Simulation summary

Compound, Symmetry, Functional, Result
Na2YInO4, P2/m, DFT (r2SCAN), electron mass (at 3° from a) 0.32 m_e; electron mass (along b) 0.33 m_e; electron mass (at 3° from the normal to the ab plane) 0.44 m_e
Fm-3m NdSb(100) deposited on P-4m2 AlInAs2(100) [zincblende (110)], -, r²SCAN+rVV10, shortest distance across 2.93 Å; interface dipole -0.486 eV
tetragonal intermetallic TaAgAl, I4mm, WC, energy of formation -0.07 eV per atom
MnNiIr2, I4/mmm, DFT (r2SCAN), permittivity at 633 nm (ε1) -15; permittivity at 633 nm (ε2) 30